{"formula": "Be2Al2Si2P3N3", "sg": "P1", "xc": "r2SCAN", "remark": "doubtful: differences from other cells or methods may come from unequal k-meshes, smearings or other settings", "mean electronic relative permittivity": 7.602}
{"formula": "Hf3CN", "sg": "R3m", "xc": "PBEsol", "lowest optical phonon at the zone centre (negative if imaginary) [cm⁻¹]": 86.18, "resistivity from phonons at 300 K (in the basal plane) [μΩ cm]": 74.37, "resistivity from phonons at 300 K (along c) [μΩ cm]": 96.78, "electron-phonon coupling constant λ": 0.901, "electrons' mean free path at 300 K [nm]": 2.652}